Computed values

Formula  Symmetry  Theory  Result
Sc2SbSe  Pmmn  r²SCAN  unit cell volume 187.0 Å³; number of formula units Z 2; volume per atom 23.38 Å³
RaUN2  R-3m  r²SCAN  conventional cell volume (hexagonal axes) 224.3 Å³; number of atoms in the cell 12
Ti₅Re₂Zn  P4/mmm  r²SCAN  unit cell volume 126.1 Å³; number of formula units Z 1; volume per atom 15.76 Å³
VGeO₄  Cmmm  MACE-MPA-0 (machine-learned potential)  conventional cell volume 121.0 Å³; number of formula units Z 2
Co₄Ni₂Pt₃Cu  Cm  PBEsol  cell volume (Z = 2) 241.5 Å³; volume per atom 12.08 Å³
MoSi2-type AlAu₂  -  PBEsol  volume of the conventional unit cell 96.80 Å³; number of formula units Z 2
rock-salt RbI  Fm-3m  MS2  volume of the conventional unit cell (Z = 4) 407.8 Å³
AgPt₈Sn₇S₈  P1  r²SCAN  unit cell volume (Z = 1) 465.1 Å³
CdNi₂Al  P4/mmm  HSE06  unit cell volume 53.16 Å³; number of formula units Z 1
NbNi₂Zn  P4/mmm  LDA  cell volume 48.86 Å³; number of formula units Z 1
TiAlN2  P-4m2  MACE-MPA-0 (machine-learned potential)  cell volume 45.04 Å³; number of atoms in the cell 4
BaCo₂(PO₄)₂  P2₁/c  r²SCAN+U  unit-cell volume (26 atoms) 374.9 Å³
Ba₄CaGa₂Bi  I4/mcm  r²SCAN  volume of the conventional unit cell (32 atoms) 1275 Å³
CaZnGeS₄  I4̄  PET-OMat-S+D3(BJ) (machine-learned potential)  cell volume V 301.7 Å³; number of formula units Z 2
CaZrN₂  R3̄m  PBEsol  conventional cell volume (hexagonal axes) 156.3 Å³; number of formula units Z 3; volume per atom 13.03 Å³
Cu2CdSiSTe3  Cm  LDA  unit-cell volume 388.5 Å³; number of formula units Z 2
In₃AlN₃P  P3m1  r²SCAN  volume of the conventional unit cell (Z = 1) 132.8 Å³
MnCu₃Al₄  P4/mmm  r²SCAN  volume of the conventional unit cell 104.6 Å³; number of formula units Z 1
ε-Ti2N  P42/mnm  HSE06  unit-cell volume 72.39 Å³; number of atoms in the cell 6; volume per atom 12.07 Å³
L12 ErPt₃  -  PBEsol  unit-cell volume (Z = 1) 65.80 Å³
tetragonal KN3  I4/mcm  PET-OMat-S (machine-learned potential)  cell volume (Z = 4) 278.7 Å³; volume per atom 17.42 Å³
EuPtSb  F-43m  r²SCAN  unit cell volume (12 atoms) 306.1 Å³
Gd₄Ni₃Bi₈  P4̄2m  r²SCAN  unit cell volume (Z = 1) 386.8 Å³; volume per atom 25.79 Å³
GaAl₃N₂As₂  Cmm2  PBEsol  cell volume V 253.3 Å³; number of formula units Z 2
CaMgBi₂  P4/nmm  r²SCAN  volume of the unit cell 239.9 Å³; number of atoms in the cell 8
LiAgGa₂S₄  I4̄2m  PBEsol  unit-cell volume (16 atoms) 322.2 Å³
Cs₂NpO₂Br₄  C2/m  r²SCAN+rVV10  unit cell volume (18 atoms) 569.5 Å³; volume per atom 31.64 Å³
YSc2ZnN  P4/mmm  mBEEF  unit cell volume (5 atoms) 93.81 Å³; volume per atom 18.76 Å³
BaBe(CO3)2  C2  HSE06  unit cell volume (Z = 2) 255.0 Å³; volume per atom 12.75 Å³
CsNa₃O₂  R3̄m  rev-vdW-DF2  unit cell volume (hexagonal axes) 672.8 Å³; number of formula units Z 6
TaMoCN  Imm2  LDA  unit cell volume 82.20 Å³; number of formula units Z 2
CsCl-type CaTl  Pm3̄m  revPBE  conventional cell volume 62.71 Å³; number of atoms in the cell 2